Simulation summary

According to DFT (r2SCAN), LiZnF4 [P21/c] has a unit cell volume of 127.8 Å³, a number of formula units Z of 2 and a volume per atom of 10.65 Å³.

At the MEAM (force field) level, Mn2FeCo [Pmm2] shows a unit cell volume (4 atoms) of 47.05 Å³ and a volume per atom of 11.76 Å³.

According to DFT (r2SCAN), Fr4Mg3H10 [Cmce] has a unit cell volume (68 atoms) of 1317 Å³.

According to DFT (r2SCAN), tetragonal InPd6Au [P4/mmm, #123] has a unit cell volume of 126.3 Å³ and a number of atoms in the cell of 8.

According to DFT (r2SCAN), orthorhombic Cu2CdGeS4 [Cmc2_1, #36] has a unit cell volume of 634.6 Å³, a number of formula units Z of 4 and a volume per atom of 19.83 Å³.

According to DFT (LDA), monoclinic GaAlP2 [Cm, #8] has a unit cell volume of 321.1 Å³ and a number of formula units Z of 4.

At the r²SCAN+U+rVV10 level, triclinic Cu2VO3(AsO4) [P-1, #2] shows a unit cell volume (22 atoms) of 277.6 Å³.

According to PET-OMAD-S (machine-learned potential), trigonal PdTe2 [P-3m1, #164] has a unit cell volume of 71.25 Å³, a number of atoms in the cell of 3 and a volume per atom of 23.75 Å³.

At the hybrid DFT (HSE06) level, monoclinic BeCu2GeTe2Se2 [C2, #5] shows a unit cell volume of 368.1 Å³ and a number of formula units Z of 2.

According to DFT (r2SCAN), orthorhombic PuNi [Cmcm, #63] has a unit cell volume (Z = 4) of 156.9 Å³ and a volume per atom of 19.61 Å³.

At the PET-OMat-S (machine-learned potential) level, tetragonal Ba2PtH4 [I4/mmm, #139] shows a unit cell volume of 251.2 Å³, a number of formula units Z of 2 and a volume per atom of 17.94 Å³.

According to DFT-PBE, monoclinic LaCuS2 [P2_1/c, #14] has a unit cell volume (Z = 4) of 338.0 Å³.

According to DFT (r2SCAN), Sr2Mn2CuAs2O2 [I-4m2] has a unit cell volume (18 atoms) of 306.4 Å³.

At the DFT (r2SCAN) level, monoclinic Na2Zn3(SeO3)4 [C2/c, #15] shows a unit cell volume (Z = 4) of 1189 Å³.

According to DFT (r2SCAN), monoclinic BiRe2O6 [C2/c, #15] has a unit cell volume of 438.8 Å³, a number of atoms in the cell of 36 and a volume per atom of 12.19 Å³.

At the HISS level, rhombohedral EuNi4Sb2 [R-3m, #166] shows a unit cell volume (hexagonal axes) of 370.0 Å³, a number of formula units Z of 3 and a volume per atom of 17.62 Å³.